Simulation summary

We ran HSE06 fit to orders on CrCa2O4 (Pna21, no. 33) (transition: Curie) and found that its Curie–Weiss temperature ΘCW from a spin-model fit to HSE06 energies of magnetic orders is -7 K.